Calculated properties

formula	theory	remark	result
I-42d ZnGeP2(110) on F-43m GaP(110)	r2SCAN+rVV10 with HSE06 band edges	not checked against measurements	Ev(ZnGeP2) - Ev(GaP) 0.10 eV; Ec(ZnGeP2) - Ec(GaP) -0.24 eV
tetragonal NdOBr(001)/orthorhombic CsPbBr3(010) junction	r2SCAN+rVV10 with HSE06 band edges	4f levels left out	Ev(NdOBr) - Ev(CsPbBr3) -2.05 eV; Ec(NdOBr) - Ec(CsPbBr3) 1.78 eV
trigonal Te(10-10)/monoclinic Bi2Se3O10(11-1) junction	r2SCAN+rVV10 with HSE06 band edges	-	Ev(Te) - Ev(Bi2Se3O10) 3.12 eV
cubic GaSb(110)/cubic Cu3TaS4(110) junction	r2SCAN+rVV10 with HSE06 band edges	-	Ev(GaSb) - Ev(Cu3TaS4) 1.21 eV; Ec(GaSb) - Ec(Cu3TaS4) -1.02 eV